Simulation summary

When InMoO4 (Cmmm) (evaluated at temperature T = 300 K) is calculated with r2SCAN+U, the lattice thermal conductivity within one 100 nm grain (a) is 11 W/(m K), the lattice thermal conductivity within one 100 nm grain (b) is 7.0 W/(m K) and the lattice thermal conductivity within one 100 nm grain (c) is 19 W/(m K).